According to AK13, Sr2PbO4-type cadmium orthostannate (-1.2% equibiaxial strain in (100)) has a calculated electronic band gap of 1.76 eV.
According to r²SCAN+rVV10, RhS4Sb [C2/m] has a calculated electronic band gap of 1.30 eV.
According to HISS, Cl3NaZn [R-3] (at the lattice parameters of NaMnCl3) has a calculated electronic band gap of 6.15 eV.
According to PBEsol, AlInO6W [P-31c] (biaxially strained by +2.4% in the (11-20) plane, cell otherwise fixed) has a calculated electronic band gap of 2.37 eV.
When HfO2 (amorphous) is measured, the band gap is 5.7 eV (electron energy loss spectroscopy). According to an optimally tuned hybrid with spin-orbit coupling, t-hafnium dioxide has a calculated electronic band gap of 7.00 eV.